| formula | space group | case | functional | remark | result | experimental value |
|---|---|---|---|---|---|---|
| FrK$_2$CrO$_4$ | #121 | (100)-oriented surface, thickness t = 12.7 Å | HSE06 hybrid DFT | - | maximum site-projected spin moment 0.839 Bohr magnetons | - |
| CuGaOS | #14 | conduction electrons | HSE06 + spin-orbit coupling | - | thermoelectric power at 300 K and a carrier density of 1e+18 cm⁻³ -307 uV/K; thermoelectric power at 300 K and a carrier density of 1e+19 cm⁻³ -131 uV/K; thermoelectric power at 300 K and a carrier density of 1e+20 cm⁻³ -36 uV/K | - |
| Na2Cu3O4 | Pnma | - | r2SCAN meta-GGA | - | ΔE$_f$ -1.06 eV/atom | - |
| WNbRuNi | Pmmm | - | r2SCAN meta-GGA | - | cell volume per atom 14.3 Å³ per atom | - |
| Ta$_2$CoIr$_5$ | #38 | - | r2SCAN meta-GGA | - | density of states at the Fermi energy including spin-orbit interaction 0.35 per eV per atom; atomisation energy per atom including spin-orbit effects 7.09 eV/atom | - |
| WMoS4 | Pc | sheet, 1 layer | rev-vdW-DF2 | - | cleavage energy 0.37 J/m2 | - |
| beta-Ti$_3$Au | #223 | - | r²SCAN+rVV10, corrected for spin-orbit coupling | - | ΔE$_f$ -0.43 eV/atom | - |
| CdSbO$_2$Cl | #12 | - | r²SCAN+D3(BJ)-ATM | - | effective mass of electrons 0.59 m_0 | - |
| Y$_5$Rh$_2$Zn | #140 | - | r2SCAN meta-GGA | - | modulus of elasticity in shear 20.3 GPa; Young's modulus of elasticity 55.1 GPa; Poisson coefficient 0.35; calculated density 6.05 g/cm³; B 62.4 GPa; universal elastic anisotropy index 0.51 | - |
| silica | #15 | - | HSE06 hybrid DFT | - | calculated energy gap 7.74 eV | SiO2 (amorphous, fused silica): band gap 9.0 eV (298 K) |
| schafarzikite-type MgSb$_2$O$_4$ | - | evaluated at temperature T = 600 K | r2SCAN meta-GGA | - | cutoff frequency for 50% of the phonon heat transport in 100 nm grains 61 cm-1; cutoff frequency for 90% of the phonon heat transport in 100 nm grains 355 cm-1 | - |
| Zr3Mn2Au | P4/mmm | - | r2SCAN meta-GGA | - | average Bader volume of Zr 17.0 Å³; average Bader volume of Mn 20.0 Å³; average Bader volume of Au 24.6 Å³ | - |
| vacancy-ordered double perovskite Cs2SnBr6 | Fm-3m | - | r²SCAN and r²SCAN+rVV10 | - | total (electronic + ionic) dielectric constant 5.7 | - |
| CaLa$_2$HfO$_6$ | #14 | - | r2SCAN meta-GGA | - | root-mean-square displacement of Ca along one axis at 0 K 0.043 Å; root-mean-square displacement of La along one axis at 0 K 0.035 Å; root-mean-square displacement of Hf along one axis at 0 K 0.028 Å; root-mean-square displacement of O along one axis at 0 K 0.060 Å | - |
| triclinic copper tungstate | - | - | MACE-MPA-0 (machine-learned potential) | not the ground state | lowest zone-center optical phonon frequency (negative if imaginary) 74.64 cm-1 | - |
| Ba2PdO4 | I4/mmm | - | r2SCAN meta-GGA | - | ΔE$_f$ -1.98 eV/atom | - |